Compound	Space group	Theory	Result
Y₂CH₂	P3̄m1	PET-OMAD-S (machine-learned potential)	unit cell volume (5 atoms) 67.69 Å³; volume per atom 13.54 Å³
RuIrCaGe₂	I4̄m2	vdW-DF3-opt1	unit cell volume (Z = 2) 177.9 Å³; volume per atom 17.79 Å³